Computed values

r2SCAN meta-GGA run on NbTe₂ (niobium telluride) in R3m, #160, 3d core orbital of tellurium, reference: NiTe2, in space group 164 finished: Fermi-level-referenced binding energy (BE) = 572.06 eV, core-level shift = -0.56 eV, ΔBE (initial-state contribution) = -1.03 eV, core-hole screening contribution to the binding energy shift = 0.47 eV
r2SCAN meta-GGA run on CaMgRhIn₃ intermetallic in Pmma, #51, 2p core orbital of calcium, reference: calcium, in space group 225 finished: Fermi-level-referenced binding energy (BE) = 345.66 eV, core-level shift = -0.54 eV, ΔBE (initial-state contribution) = -0.85 eV, core-hole screening contribution to the binding energy shift = 0.31 eV
r2SCAN meta-GGA run on L21 Ru₂FeSi, 3d core orbital of ruthenium, reference: ruthenium, in space group 194 finished: Fermi-level-referenced binding energy (BE) = 279.47 eV, core-level shift = -0.53 eV, ΔBE (initial-state contribution) = -0.70 eV, core-hole screening contribution to the binding energy shift = 0.18 eV
HSE06 hybrid DFT run on CaLaPd intermetallic in I4mm, #107, 3d5/2 core orbital of lanthanum finished: Fermi-level-referenced binding energy (BE) = 826.73 eV
r2SCAN meta-GGA run on Ni₃Sn₂ intermetallic in Pnma, #62, 2p core orbital of nickel, reference: NiAl, in space group 221 finished: Fermi-level-referenced binding energy (BE) = 852.32 eV, core-level shift = -0.48 eV, ΔBE (initial-state contribution) = -0.33 eV, core-hole screening contribution to the binding energy shift = -0.15 eV
HSE06 hybrid DFT run on ScMgPdGa in F-43m, Ga 2p3/2 core level finished: Fermi-level-referenced binding energy (BE) = 1113.15 eV
r2SCAN meta-GGA run on Ti5Se4 in I4/m, Ti 2p core level, reference: titanium, in space group 194 finished: Fermi-level-referenced binding energy (BE) = 453.49 eV, core-level shift = -0.31 eV, ΔBE (initial-state contribution) = 0.01 eV, core-hole screening contribution to the binding energy shift = -0.31 eV
r2SCAN meta-GGA run on MnP-type ZrTe in Pnma, Te 3d core level, reference: NiTe2, in space group 164 finished: Fermi-level-referenced binding energy (BE) = 573.27 eV, core-level shift = 0.65 eV, ΔBE (initial-state contribution) = 0.00 eV, core-hole screening contribution to the binding energy shift = 0.65 eV
r2SCAN meta-GGA run on Fe₃Al₂Si₄ (iron aluminum silicide) in Cmcm, #63, 2p core orbital of iron, reference: LaFePO, in space group 129 finished: Fermi-level-referenced binding energy (BE) = 707.35 eV, core-level shift = 0.55 eV, ΔBE (initial-state contribution) = 0.35 eV, core-hole screening contribution to the binding energy shift = 0.20 eV
r2SCAN meta-GGA run on Ag₂SnSe₃ (silver tin selenide) in Imm2, #44, 3d core orbital of tin, reference: white tin, in space group 141 finished: Fermi-level-referenced binding energy (BE) = 486.13 eV, core-level shift = 1.23 eV, ΔBE (initial-state contribution) = 0.85 eV, core-hole screening contribution to the binding energy shift = 0.38 eV
r2SCAN meta-GGA run on Cu7Al in Fm-3m, Cu 2p core level, reference: copper, in space group 225 finished: Fermi-level-referenced binding energy (BE) = 933.06 eV, core-level shift = 0.36 eV, ΔBE (initial-state contribution) = 0.31 eV, core-hole screening contribution to the binding energy shift = 0.05 eV
r2SCAN meta-GGA run on VRh intermetallic in Cmmm, #65, 3d core orbital of rhodium, reference: rhodium, in space group 225 finished: Fermi-level-referenced binding energy (BE) = 307.54 eV, core-level shift = 0.34 eV, ΔBE (initial-state contribution) = 0.08 eV, core-hole screening contribution to the binding energy shift = 0.25 eV
HSE06 hybrid DFT run on Y2B3C2 in Cmmm, Y 3d5/2 core level finished: Fermi-level-referenced binding energy (BE) = 154.43 eV
r2SCAN meta-GGA run on Heusler ScNi₂Sn, 2p core orbital of nickel, reference: NiAl, in space group 221 finished: Fermi-level-referenced binding energy (BE) = 852.28 eV, core-level shift = -0.52 eV, ΔBE (initial-state contribution) = -0.37 eV, core-hole screening contribution to the binding energy shift = -0.15 eV
r2SCAN meta-GGA run on L12 Pt3Ag in Pm-3m, Pt 4f core level, reference: platinum, in space group 225 finished: Fermi-level-referenced binding energy (BE) = 70.92 eV, core-level shift = -0.15 eV, ΔBE (initial-state contribution) = -0.36 eV, core-hole screening contribution to the binding energy shift = 0.21 eV
HSE06 hybrid DFT run on Ta₂CN in P4/mmm, #123, 1s core orbital of nitrogen finished: Fermi-level-referenced binding energy (BE) = 398.00 eV